First-principles data

1. NbAs2(100) slab (C2/m), d_slab = 8.1 Å: DFT-HSE06 (remark: doubtful) work function Φ 4.9 eV
2. Pt2RhCaB (P4/mmm): DFT-r2SCAN main component V_zz of the EFG tensor at B -0.07 ×10²¹ V/m², EFG asymmetry parameter η at the B site 0.00, size of the B NMR quadrupolar coupling C_Q 0.068 MHz, max. NQR freq. (B) 0.034 MHz
3. Au3Cu (Pm-3m), +3.6% shear strain between [110] and [001]: HISS (remark: without LO-TO splitting) highest phonon wavenumber at q = 0 (without LO–TO splitting) 163 cm⁻¹
4. Po3Br (P-1): r2SCAN+rVV10 Po 6p contribution to N(E_F) in states per eV per Po atom 0.044, Br 4p contribution to N(E_F) in states per eV per Br atom 0.008
5. CoFeP4O12 (C2/c): r2SCAN+U single-crystal elastic constant C11 82.7 GPa, single-crystal elastic constant C12 40.2 GPa, single-crystal elastic constant C13 41.7 GPa, single-crystal elastic constant C22 142 GPa, single-crystal elastic constant C23 65.7 GPa, single-crystal elastic constant C33 102 GPa
6. Sn4Te3Se (Cmmm): r2SCAN with spin–orbit coupling (remark: The undoped crystal's own electrons and holes change the coefficient by 10 μV/K or more up to 10¹⁹ per cm³ at 300 K, up to 10¹⁹ at 600 K and up to 10²⁰ at 900 K, and the second set's often at heavier doping and lower temperature too. Those values, of which some even have their sign reversed, hang on the overlap, and on giving electrons and holes the same relaxation time. r2SCAN can close a real gap. HSE06 gives these bands no gap) intrinsic a-axis thermopower at 300 K -30 uV/K, intrinsic a-axis thermopower at 600 K 23 uV/K, intrinsic a-axis thermopower at 900 K 61 uV/K, undoped b-axis Seebeck coefficient at 300 K -73 uV/K, undoped b-axis Seebeck coefficient at 600 K -18 uV/K, undoped b-axis Seebeck coefficient at 900 K 30 uV/K
7. C4H4N6O2 (P21/c): r2SCAN+rVV10 ΔH_f -0.2 eV atom⁻¹
8. Fe3Pb4O8Cl (P4/mmm): DFT-HSE06 high-frequency relative permittivity 6.01, n 2.45, birefringence δ 0.051, below-bandgap Fresnel reflectance 0.177, electronic contribution to the polarizability 35.3 Å³ per formula unit
9. Sr2Ag2Sn3 (C2/m): DFT-r2SCAN interband contribution to ε_2 at 3 eV 10, interband contribution to ε_2 at 5 eV 5.1
10. Na2UW2O10 (P-1): DFT-r2SCAN energy above the convex hull 0.0 meV per atom, E_coh per atom 6.08 eV atom⁻¹, density 6.60 g/cm³, E_form (SOC) -2.615 eV atom⁻¹
11. Tl3NbSe4 (I-43m): r2SCAN+rVV10 and r2SCAN Fröhlich polaron constant α of conduction electrons 2.74, electron polaron binding energy 37 meV, polaron-renormalized electron effective mass 2.1 m0, Fröhlich coupling constant α for holes 2.18, h⁺ polaron binding energy 30 meV, m* (hole polaron) 1.1 m0
12. Cr3AlMg2S8 (R-3m): DFT-r2SCAN bulk modulus B 88 GPa
13. PbFeO4B (Pnma): r2SCAN+D3 (remark: in its own antiferromagnetic order) net magnetization 0.0 Bohr magnetons per atom
14. NaCr3O8 (C2/m), (10-1) surface, ending in 2 O over 2 O and Cr: r2SCAN+U offset of occupied surface levels above the VB edge 0.36 eV, half the trace of the surface stress tensor (tensile positive) 0.2 N/m
15. Y4MnOS6 (P63mc): DFT-r2SCAN T_MF 203 K, paramagnetic Curie temperature θ_p -217 K, magnon energy bandwidth 20 meV, maximum magnon velocity v_max 10 km s⁻¹
16. C6H9GdO9 (P2_1): r2SCAN+rVV10 C 2p PDOS per atom integrated over occupied states 2.2, VBM-referenced center of mass of the occupied C 2p partial DOS -5.28 eV, O 2p PDOS per atom integrated over occupied states 4.6, VBM-referenced center of mass of the occupied O 2p partial DOS -3.25 eV
17. IrGa–O-terminated diamond(001) interface: r2SCAN with HSE06 band edges (remark: this method failed its lab check) electron barrier height 3.23 eV, hole barrier height 2.06 eV
18. Al2Ba3Te6 (C2/c): r2SCAN+rVV10 hole effective mass at 4° from the normal to the ab plane 0.49 m0, hole effective mass along the b axis 1.4 m0, hole effective mass at 4° from the a axis 1.9 m0
19. Ti6GeN (R-3m): DFT-r2SCAN volume per atom 15 A^3/atom
20. CdPtPd2 (Cmmm): DFT-r2SCAN unscreened Drude ħω_p 6.09 eV, unscreened plasma energy (minimum over polarisation directions) 5.21 eV, −Re(ε)/Im(ε) at a wavelength of 633 nm 0.66, fraction of incident sunlight absorbed by an opaque specimen 30 %, luminous transmittance of a 10 nm thick film 27 %, hyperbolic spectral bandwidth Δ(ħω) 0.00 eV
21. SiS3 (P2_1/c): r2SCAN+rVV10 density 2.10 g/cm³, signed distance to the hull of all other phases (positive above) 92 meV per atom, E_coh per atom 3.98 eV atom⁻¹
22. Sn4Ni (Fmmm): DFT-PBEsol DOS within ~0.4 eV of E_F 0.477 states/eV per atom
23. cubic TiW(100) [bcc (100)] deposited on trigonal HfS2(0001): r2SCAN+rVV10 with HSE06 band edges (remark: this method failed a lab check: a barrier's change between two metals on one substrate) electron barrier height 0.27 eV, hole barrier height 1.58 eV
24. Ga5Rh6Nb (Immm): DFT-r2SCAN ΔH_f -0.7 eV atom⁻¹
25. PtZr2N (Cmcm): DFT-r2SCAN mean imaginary part of the interband dielectric function from 800 to 2500 nm 29
26. orthorhombic FeMnP: DFT-r2SCAN single-crystal elastic constant C44 138 GPa, single-crystal elastic constant C55 117 GPa, single-crystal elastic constant C66 106 GPa
27. GdB6–3C-SiC(001) interface: r2SCAN with HSE06 band edges (remark: this method failed its lab check; 4f levels left out) electron barrier height 1.05 eV, hole barrier height 1.17 eV
28. CoSrF5 (P2_1/c): r2SCAN+U maximum atomic magnetic moment μ_max 3.11 μB, μ_0M 0.00 T, E(lowest non-FM order) − E(FM) -30 meV per magnetic atom
29. In2Rh4YLa (P-6m2): DFT-r2SCAN (remark: metallic, and in good metals electrons carry most of the heat) B/G 3.34, longitudinal sound velocity 4.15 km s⁻¹, shear wave velocity 1.92 km s⁻¹, average acoustic velocity 2.16 km s⁻¹, Debye temperature (Θ_D) 237 K, glass limit of κ_lat 0.60 W m-1 K-1
30. PdZnSrF6(10-11) slab (P312), F termination above F and Zn, from the bulk band edges: DFT-r2SCAN valence band maximum below the vacuum level 7.0 eV
31. In2ScCa (Fm-3m): DFT-r2SCAN real dielectric function ε_1(633 nm) 6.7, dielectric loss factor ε″ at 633 nm wavelength 21
32. PtNi3Cr (C2/m): DFT-r2SCAN main component V_zz of the EFG tensor at Cr -0.60 ×10²¹ V/m², size of the Cr NMR quadrupolar coupling C_Q 2.18 MHz, max. NQR freq. (Cr) 1.10 MHz